Computed values

We ran r2SCAN+rVV10 on triclinic Si2Te2I [P-1] and found that its EFG tensor eigenvalue Vzz for I is 70.0 ×10²¹ V/m², its η of the EFG at I is 0.09, its absolute value of eQV_zz/h at the iodine nucleus is 1165 MHz and its position of the highest-frequency peak in the iodine NQR spectrum is 349 MHz. When orthorhombic SrMgGa2Si [Imm2] is calculated with DFT-r2SCAN, the computed band-gap energy is 0.00 eV. When cubic TiWMn2 [Fm-3m] is calculated with DFT-r2SCAN, the per-atom electron population of the occupied Ti(3d) states is 2.9, the titanium 3d band centre (filled states only, Fermi level at zero) is -2.41 eV, the per-atom electron population of the occupied W(5d) states is 5.0, the tungsten 5d band centre (filled states only, Fermi level at zero) is -3.18 eV, the per-atom electron population of the occupied Mn(3d) states is 6.0 and the manganese 3d band centre (filled states only, Fermi level at zero) is -2.05 eV. We ran r2SCAN+rVV10 on monoclinic Ca(NH2SO3)2·4H2O [C2/c] and found that its per-atom electron population of the occupied N(2p) states is 4.3, its N 2p-band center vs. VBM (occupied states) is -4.23 eV, its per-atom electron population of the occupied H(1s) states is 0.4, its H 1s-band center vs. VBM (occupied states) is -7.15 eV, its per-atom electron population of the occupied S(3p) states is 1.3 and its S 3p-band center vs. VBM (occupied states) is -6.64 eV. Measurements on CuInSe2 (I-42d) find a band gap of 1.02 eV (chalcopyrite, 300 K). We ran DFT-HSE06 on α-copper indium diselenide and found that its computed minimum vertical band gap is 0.852 eV. Experiment gives Na2W2O7 (Cmce) a formation enthalpy of -2485 kJ/mol. When orthorhombic sodium ditungstate (Na2W2O7) [Cmce] is calculated with DFT-HSE06, the heat of formation is -2.17 eV atom⁻¹. When triclinic Ra2NpAmO6 [P-1] is calculated with r2SCAN+U, the E_hull is 8 meV atom⁻¹ and the density ρ is 9.71 g/cm^3. We ran r2SCAN+rVV10 on monoclinic Tl3U2NpSe6 [C2/m] and found that its width of the fully spin-polarized energy window below the VBM is 1.38 eV and its spin splitting between the conduction band edges is 0.43 eV. We ran r2SCAN+rVV10 on rhombohedral SnPo [R3m] and found that its density ρ is 7.93 g/cm^3, its E_hull (compound itself excluded from the hull) is -40 meV atom⁻¹ and its cohesive energy is 3.10 eV atom⁻¹. We ran DFT-HSE06 on monoclinic Ba17PbCr12S36 [C2] (remark: the magnetic order is undecided) and found that its largest local moment is 2.89 μB and its μ_0M_s is 0.00 T. We ran GW (G0W0 from r2SCAN) on Mg2HgTe3 [Cc] and found that its computed band-gap energy is 2.51 eV. When tetragonal Hf2Ir2Co2InGa [P-4m2] (P-4m2 order with 67% unlike pairs) is calculated with DFT-PBEsol, the DOS within ~0.4 eV of EF is 0.625 states/eV per atom and the energy relative to the P-4m2 ordering with 100% unlike pairs is 52.15 meV atom⁻¹. When monoclinic Ga5Al2 [C2/c] is calculated with DFT-r2SCAN, the bulk modulus B is 63 GPa. We ran HSE06 with spin–orbit coupling on p-type carriers in triclinic calcium arsenate fluoride apatite (remark: The holes are so heavy that they may hop rather than move in bands, which the calculation assumes) and found that its maximum power factor divided by relaxation time at 300 K is 3.1 ×10¹⁰ W/(m K² s), its maximum power factor divided by relaxation time at 600 K is 4.2 ×10¹⁰ W/(m K² s) and its maximum power factor divided by relaxation time at 900 K is 4.1 ×10¹⁰ W/(m K² s). We ran r2SCAN+U on monoclinic ZrVO4 [P2/c] and found that its net spin moment is 0.00 μB per atom. We ran r2SCAN+rVV10 on the (211) surface of MgZn3Te4 [P-43m] and found that its surface energy per unit area is 0.60 J/m2. We ran DFT-PBEsol on orthorhombic TaNb2MoW12 [Fmmm] (at 4 GPa) and found that its DOS within ~0.4 eV of EF is 0.430 states/eV per atom. We ran DFT-r2SCAN on Ba2SrBiO6 [R-3] and found that its μ_0M_s is 0.067 T and its Fermi-level spin polarization is -100 %. We ran DFT-r2SCAN on orthorhombic Fe5Ga3Ge2 (010) [Cmcm] and found that its vacuum work function is 4.69 eV. We ran DFT-r2SCAN on rhombohedral ScAl(BO3)2 [R-3] and found that its mean Sc on-site force constant is 229 N/m, its mean Al on-site force constant is 290 N/m, its mean B on-site force constant is 630 N/m and its mean O on-site force constant is 360 N/m. When orthorhombic CoInPaS3 [Cmcm] is calculated with DFT-r2SCAN, the on-site magnetic moment m_Co is 1.70 μB and the on-site magnetic moment m_Pa is -0.52 μB. When monoclinic Cs6Au3HBr2 [C2/m] is calculated with r2SCAN+rVV10, the atomic volume is 43.8 A^3/atom. We ran DFT-r2SCAN on hexagonal Zr5Sb3Se [P63/mcm] and found that its density of states at the Fermi level is 0.61 per eV per atom. When hexagonal CuAlO2(10-10)/AlInAs2(001) [zincblende (100)] is calculated with r2SCAN+rVV10, the work of separation is 0.51 J/m2, the shortest interfacial contact distance is 2.34 Å and the interface dipole (ID) is -0.56 eV.